We ran HSE06 hybrid DFT on the gallium aluminum bismuth arsenide Ga3AlBi3As (Pm) and found that its volume of the conventional unit cell (Z = 1) is 237.0 Å³ and its volume per atom is 29.62 Å³.